Computed values

We ran r2SCAN+rVV10 on NiSi<sub>2</sub>Sb (P3m1) and found that its cell volume (8 atoms) is 152.2 Å³ and its volume per atom is 19.02 Å³.

When the barium strontium titanium oxide Ba<sub>2</sub>SrTi<sub>3</sub>O<sub>9</sub> (P4/mmm) is calculated with SevenNet-l3i5 (machine-learned potential), the cell volume is 192.7 Å³, the number of atoms in the cell is 15 and the volume per atom is 12.85 Å³.

We ran HSE06 on intermetallic Nb<sub>2</sub>InSn<sub>3</sub> (Fdd2) and found that its cell volume (Z = 8) is 1086 Å³.

When intermetallic Hf<sub>4</sub>NiPd<sub>7</sub>Sn<sub>4</sub> (P-43m) is calculated with r2SCAN+rVV10, the cell volume (16 atoms) is 274.4 Å³.